ClF (space group Cmc2$_{1}$, No. 36) by rev-vdW-DF2 → unit cell volume (Z = 4) 164.6 Å³, volume per atom 20.57 Å³